Calculated properties

| compound | symmetry | measured | method | result |
|---|---|---|---|---|
| Pd6PtBi | P4/mmm, #123 | - | r²SCAN | formation energy relative to the convex hull 21 meV per atom; E_coh per atom 4.21 eV/atom; total DOS at the Fermi energy 0.94 per eV per atom; γ_band 17.76 mJ/(mol K²); calculated density 13.51 g/cm³; SOC-corrected formation energy -0.106 eV/atom |
| Sc2Mn4SiGeC2 | Amm2, #38 | - | PBEsol+DMFT | Sommerfeld coefficient γ 84.05 mJ/(mol K²) |
| Ti2GeC MAX phase | P63/mmc | - | r²SCAN | vibrational entropy at 50 K 4.8 J/(mol K); vibrational entropy at 100 K 20.4 J/(mol K); vibrational entropy at 200 K 54.8 J/(mol K); vibrational entropy at 298 K 84.0 J/(mol K); vibrational entropy at 600 K 145.2 J/(mol K); vibrational entropy at 1000 K 194.0 J/(mol K) |
| AgBS2 | P2_1, #4 | - | r²SCAN | heat capacity at 50 K and constant volume 28.8 J/(mol K); heat capacity at 100 K and constant volume 47.6 J/(mol K); heat capacity at 200 K and constant volume 68.8 J/(mol K); heat capacity at 298 K and constant volume 80.0 J/(mol K); heat capacity at 600 K and constant volume 92.8 J/(mol K); heat capacity at 1000 K and constant volume 97.2 J/(mol K) |
| rock-salt HfN | Fm-3m, #225 | standard entropy 45.66 J/(mol K) (298 K) | r2SCAN, harmonic | upper edge divided by lower edge of the lowest-frequency gap in the r2SCAN phonon spectrum (set to 1 without a gap) 2.71; E_ZPE (r2SCAN) 58.2 meV per atom; DFT (r2SCAN) vibrational entropy at T = 298 K 46.4 J/(mol K) |
| HfTaNiSi2 | C2/m, #12 | - | r²SCAN | formation energy relative to the convex hull 34 meV per atom; E_coh per atom 6.44 eV/atom; total DOS at the Fermi energy 0.44 per eV per atom; γ_band 5.20 mJ/(mol K²); calculated density 10.74 g/cm³; SOC-corrected formation energy -0.781 eV/atom |
| Bi5S8 | F-43m, #216 | - | r2SCAN+rVV10 | formation energy relative to the convex hull 138 meV per atom; E_coh per atom 3.17 eV/atom; total DOS at the Fermi energy 0.24 per eV per atom; γ_band 7.5 mJ/(mol K²); calculated density 5.60 g/cm³; SOC-corrected formation energy -0.175 eV/atom |
| BaSr2CaSb2O | I4mm, #107 | - | r2SCAN+rVV10 | heat capacity at 50 K and constant volume 75.6 J/(mol K); heat capacity at 100 K and constant volume 126.7 J/(mol K); heat capacity at 200 K and constant volume 157.5 J/(mol K); heat capacity at 298 K and constant volume 166.6 J/(mol K); heat capacity at 600 K and constant volume 172.2 J/(mol K); heat capacity at 1000 K and constant volume 173.6 J/(mol K) |